First-principles data

| Crystal | Space group | Functional | Unit cell volume (8 atoms) [Å³] |
|---|---|---|---|
| ScPt6Cu | P4/mmm | DFT-HSE06 | 120.2 |